Computed values

ZrNbTi2Si4 [Pmmm] by DFT-PBE -> unit cell volume (Z = 1) 127.6 Å³
hexagonal MnSrS3 [P6_3mc] by DFT-PBE -> cell volume (Z = 2) 209.3 Å³